DFT results

Compound & Space group & Case & Functional & Remark & Result \\
\hline
monoclinic Cs$_{2}$SiTeS$_{2}$ & C2/m, monoclinic & - & r2SCAN+rVV10 shifted to the HSE06 gap & - & refractive index along the b axis at 589 nm 1.95; n(589 nm) at 21° from c 2.05; 589 nm refractive index along an indicatrix axis inclined at 15° to a 2.17 \\
orthorhombic Pd$_{3}$Se$_{2}$ & Cmcm, orthorhombic & - & r²SCAN & - & imaginary part of the interband dielectric function at 3 eV 8.7; imaginary part of the interband dielectric function at 5 eV 5.4 \\
orthorhombic Sc$_{3}$Ag$_{4}$Al$_{4}$ & Immm, orthorhombic & - & r²SCAN & - & imaginary part of the interband dielectric function at 0.5 eV 47; imaginary part of the interband dielectric function at 0.75 eV 46; imaginary part of the interband dielectric function at 1 eV 46; imaginary part of the interband dielectric function at 1.25 eV 28; imaginary part of the interband dielectric function at 1.5 eV 18; imaginary part of the interband dielectric function at 2 eV 12 \\
tetragonal Ni$_{2}$Rh$_{2}$AsP & P4mm, tetragonal & - & HSE06 & - & computed electronic band gap 0.00 eV \\
hexagonal CaLaPt$_{8}$B$_{2}$ & P6/mmm, hexagonal & - & r²SCAN & - & hyperbolic bandwidth 0.00 eV; interband ε$_{2}$ averaged over 800–2500 nm 38 \\
triclinic CH$_{6}$Br$_{3}$HgP & P1, triclinic & - & r2SCAN+rVV10 & - & average Bader charge of Hg 0.69 e; average Bader charge of C -0.79 e; average Bader charge of P 2.70 e; average Bader charge of H -0.19 e; average Bader charge of Br -0.49 e \\
tetragonal ScNiCu$_{2}$ & I$\bar{4}$m2, tetragonal & - & r²SCAN & - & N(E$_{F}$) 0.40 per eV per atom \\
Ba3Pt8Ag & R3m & - & r²SCAN & - & reflectance at 450 nm 46 %; reflectance at 550 nm 56 %; reflectance at 633 nm 57 %; reflectance at 650 nm 56 % \\
hexagonal Sc$_{2}$SbBi & P6$_{3}$/mmc, hexagonal & +1.5% biaxial strain in the (0001) plane & HSE06 & - & min. optical phonon freq. at Γ (imag. as negative) 56.89 cm-1 \\
orthorhombic PrYbSe$_{3}$ & Cmcm, orthorhombic & - & HSE06 & 4f levels left out & computed electronic band gap 1.10 eV \\
Rb2AcNpTe4 & P2/m & - & r2SCAN+rVV10 & - & average Bader charge of Rb 0.78 e; average Bader charge of Ac 1.91 e; average Bader charge of Np 1.71 e; average Bader charge of Te -1.30 e \\
trigonal BaHgNiF$_{6}$ & P$\bar{3}$1c, trigonal & - & r2SCAN+U & - & Ba-site V$_{zz}$ -2.95 ×10²¹ V/m²; asymmetry parameter of the electric field gradient at Ba 0.00; magnitude of e²qQ/h at the Ba site 16.8 MHz; highest ν$_{NQR}$(Ba) 8.42 MHz; asymmetry parameter of the electric field gradient at Ni 0.00 \\
Sb(0001)/YVO$_{4}$(100) interface & - & - & r2SCAN+rVV10 & this method failed a lab check: a work of adhesion's change between two substrates & interfacial work of separation 0.32 J/m²; work of adhesion (capped at twice the metal surface energy) 0.32 J/m² \\
Ca4AsNSe & I4mm & holes & r2SCAN + spin-orbit coupling & - & maximum power factor divided by relaxation time at 300 K 5.6 ×10¹⁰ W/(m K² s); maximum power factor divided by relaxation time at 600 K 17 ×10¹⁰ W/(m K² s); maximum power factor divided by relaxation time at 900 K 31 ×10¹⁰ W/(m K² s) \\
tetragonal Sc$_{4}$MgHf & P4/mmm, tetragonal & - & r²SCAN & - & formation energy from the elements 0.04 eV atom⁻¹ \\
Au5Zn3 & P4/mmm & - & r²SCAN & - & Au 5d orbital occupancy per atom 9.8; band center ε_5d − E$_{F}$ of occupied Au states -4.86 eV; Zn 3d orbital occupancy per atom 10; band center ε_3d − E$_{F}$ of occupied Zn states -7.87 eV \\